Simulation summary

At the r2SCAN+U+rVV10 level, Cl7Cs3Mn2 (space group I4/mmm, #139) shows an energy of formation of -2.03 eV per atom.

At the DFT-r2SCAN level, SrZn5 (space group P6/mmm, #191) shows a unscreened plasma energy of free electrons of 6.05 eV, a least unscreened plasma energy over polarisations of 5.66 eV, a lowest plasmon of 11.60 eV, a plasmonic quality −ε1/ε2 at 633 nm of 0.20, a sunlight absorbed by an opaque piece of 32 % and a daylight through a 10 nm film of 16 %.

At the r2SCAN+rVV10 level, AlP3Sr3 (space group Pnma, #62) shows a vibrational free energy (50 K) of 35 meV/atom, a vibrational free energy (100 K) of 31 meV/atom, a vibrational free energy (200 K) of 14 meV/atom, a vibrational free energy (298 K) of -14 meV/atom, a vibrational free energy (600 K) of -141 meV/atom and a vibrational free energy (1000 K) of -369 meV/atom.

At the DFT-r2SCAN level, ThZnGe2 (space group I4/mmm) shows an electrons per atom (filled shells, Ge 4s) of 1.4, a band centre from the Fermi level (filled shells, Ge 4s) of -8.37 eV, an electrons per atom (filled shells, Ge 4p) of 3.0 and a band centre from the Fermi level (filled shells, Ge 4p) of -2.58 eV.